DFT results

Sr2Zn2O2TeSe (space group P3m1, #156) / r2SCAN+SOC / valence-band spin-splitting energy 0.00 meV / conduction-band spin splitting 0.00 meV / spin-splitting strength α in the conduction band 0.11 eV Å
α-BeH2 (space group Ibam, #72) / r2SCAN+SOC / valence-band spin-splitting energy 0.00 meV / spin-splitting parameter α of the valence band 0.00 eV Å / conduction-band spin splitting 0.00 meV / spin-splitting strength α in the conduction band 0.00 eV Å
Cu2SnS2 (space group Pm, #6) / r2SCAN+SOC / valence-band spin-splitting energy 5 meV / spin-splitting parameter α of the valence band 0.08 eV Å / conduction-band spin splitting 56 meV
C14H18Cl2N6O6 (space group P-1, #2) / r2SCAN+SOC / valence-band spin-splitting energy 0.00 meV / spin-splitting parameter α of the valence band 0.00 eV Å / conduction-band spin splitting 0.00 meV / spin-splitting strength α in the conduction band 0.00 eV Å
Pb2ScPaS6 (space group R3, #146) / r2SCAN+SOC / valence-band spin-splitting energy 25 meV / conduction-band spin splitting 40 meV / spin-splitting strength α in the conduction band 0.24 eV Å
C24H26Br2Si2 (space group P-1, #2) / r2SCAN+SOC / valence-band spin-splitting energy 0.00 meV / spin-splitting parameter α of the valence band 0.00 eV Å / conduction-band spin splitting 0.00 meV / spin-splitting strength α in the conduction band 0.00 eV Å
C4H2Cl2N4O3 (space group P2_1/c, #14) / r2SCAN+SOC / valence-band spin-splitting energy 0.00 meV / spin-splitting parameter α of the valence band 0.00 eV Å / conduction-band spin splitting 0.00 meV / spin-splitting strength α in the conduction band 0.00 eV Å
Ag2O (space group Ibam, #72) / r2SCAN+SOC / valence-band spin-splitting energy 0.00 meV / spin-splitting parameter α of the valence band 0.00 eV Å / conduction-band spin splitting 0.00 meV / spin-splitting strength α in the conduction band 0.00 eV Å
C2H3ClCuN (space group Pnma, #62) / r2SCAN+SOC / valence-band spin-splitting energy 0.00 meV / spin-splitting parameter α of the valence band 0.00 eV Å / conduction-band spin splitting 0.00 meV / spin-splitting strength α in the conduction band 0.00 eV Å
Ra2AsCl (space group R-3m, #166) / r2SCAN+SOC / valence-band spin-splitting energy 0.00 meV / spin-splitting parameter α of the valence band 0.00 eV Å / conduction-band spin splitting 0.00 meV / spin-splitting strength α in the conduction band 0.00 eV Å
Mg3CdO4 (space group Pmmm, #47) / r2SCAN+SOC / valence-band spin-splitting energy 0.00 meV / spin-splitting parameter α of the valence band 0.00 eV Å / conduction-band spin splitting 0.00 meV / spin-splitting strength α in the conduction band 0.00 eV Å
C2H10O3S (space group P2_1/c, #14) / r2SCAN+SOC / valence-band spin-splitting energy 0.00 meV / spin-splitting parameter α of the valence band 0.00 eV Å / conduction-band spin splitting 0.00 meV / spin-splitting strength α in the conduction band 0.00 eV Å
BaPt2P3 (space group P2_1/c, #14) / r2SCAN+SOC / valence-band spin-splitting energy 0.00 meV / spin-splitting parameter α of the valence band 0.00 eV Å / conduction-band spin splitting 0.00 meV / spin-splitting strength α in the conduction band 0.00 eV Å
AgRhF4 (space group Cmmm) / r2SCAN+SOC / valence-band spin-splitting energy 0.00 meV / spin-splitting parameter α of the valence band 0.00 eV Å / conduction-band spin splitting 0.00 meV / spin-splitting strength α in the conduction band 0.00 eV Å
Ba2CdZnO2Te2 (space group P3m1, #156) / r2SCAN+SOC / valence-band spin-splitting energy 0.00 meV / conduction-band spin splitting 6 meV / spin-splitting strength α in the conduction band 0.36 eV Å
NaAgCdCl4 (space group Imma, #74) / r2SCAN+SOC / valence-band spin-splitting energy 0.00 meV / spin-splitting parameter α of the valence band 0.00 eV Å / conduction-band spin splitting 0.00 meV / spin-splitting strength α in the conduction band 0.00 eV Å
BiMg2O2(PO4) (space group Pnma, #62) / r2SCAN+SOC / valence-band spin-splitting energy 0.00 meV / spin-splitting parameter α of the valence band 0.00 eV Å / conduction-band spin splitting 0.00 meV / spin-splitting strength α in the conduction band 0.00 eV Å
RbCdIrCl6 (space group P312, #149) / r2SCAN+SOC / valence-band spin-splitting energy 72 meV / conduction-band spin splitting 4 meV
K2NaHTe (space group P4/mmm, #123) / r2SCAN+SOC / valence-band spin-splitting energy 0.00 meV / spin-splitting parameter α of the valence band 0.00 eV Å / conduction-band spin splitting 0.00 meV / spin-splitting strength α in the conduction band 0.00 eV Å
RbNb3O6(TeO3)2 (space group Pbcm) / r2SCAN+SOC / valence-band spin-splitting energy 0.00 meV / spin-splitting parameter α of the valence band 0.00 eV Å / conduction-band spin splitting 0.00 meV / spin-splitting strength α in the conduction band 0.00 eV Å
LuYSi2O7 (space group C2, #5) / r2SCAN+SOC / valence-band spin-splitting energy 9 meV / spin-splitting parameter α of the valence band 0.08 eV Å / conduction-band spin splitting 0.00 meV
Ag9GaSe6 (space group P2_13, #198) / r2SCAN+SOC / valence-band spin-splitting energy 24 meV / conduction-band spin splitting 0.00 meV / spin-splitting strength α in the conduction band 0.06 eV Å
Na2CaP2O7 (space group P-1, #2) / r2SCAN+SOC / valence-band spin-splitting energy 0.00 meV / spin-splitting parameter α of the valence band 0.00 eV Å / conduction-band spin splitting 0.00 meV / spin-splitting strength α in the conduction band 0.00 eV Å
melilite-type Ba2ZnGe2O7 / r2SCAN+SOC / valence-band spin-splitting energy 1 meV / conduction-band spin splitting 0.00 meV
SrCl6F2 (space group P-1) / r2SCAN+SOC / valence-band spin-splitting energy 0.00 meV / spin-splitting parameter α of the valence band 0.00 eV Å / conduction-band spin splitting 0.00 meV / spin-splitting strength α in the conduction band 0.00 eV Å
Sr3AgF7 (space group Cmcm, #63) / r2SCAN+SOC / valence-band spin-splitting energy 0.00 meV / spin-splitting parameter α of the valence band 0.00 eV Å / conduction-band spin splitting 0.00 meV / spin-splitting strength α in the conduction band 0.00 eV Å
C8H10FNO4 (space group C2, #5) / r2SCAN+SOC / valence-band spin-splitting energy 0.00 meV / conduction-band spin splitting 0.00 meV
Ba2CrO5 (space group C2/m, #12) / r2SCAN+SOC / valence-band spin-splitting energy 0.00 meV / spin-splitting parameter α of the valence band 0.00 eV Å / conduction-band spin splitting 0.00 meV / spin-splitting strength α in the conduction band 0.00 eV Å
Sn(SO3)2 (space group P2_1/c, #14) / r2SCAN+SOC / valence-band spin-splitting energy 0.00 meV / spin-splitting parameter α of the valence band 0.00 eV Å / conduction-band spin splitting 0.00 meV / spin-splitting strength α in the conduction band 0.00 eV Å
CaZn2Cl6 (space group C2/m, #12) / r2SCAN+SOC / valence-band spin-splitting energy 0.00 meV / spin-splitting parameter α of the valence band 0.00 eV Å / conduction-band spin splitting 0.00 meV / spin-splitting strength α in the conduction band 0.00 eV Å
NaLa4AuO8 (space group Cmmm, #65) / r2SCAN+SOC / valence-band spin-splitting energy 0.00 meV / spin-splitting parameter α of the valence band 0.00 eV Å / conduction-band spin splitting 0.00 meV / spin-splitting strength α in the conduction band 0.00 eV Å
AsCl11 (space group P-1, #2) / r2SCAN+SOC / valence-band spin-splitting energy 0.00 meV / spin-splitting parameter α of the valence band 0.00 eV Å / conduction-band spin splitting 0.00 meV / spin-splitting strength α in the conduction band 0.00 eV Å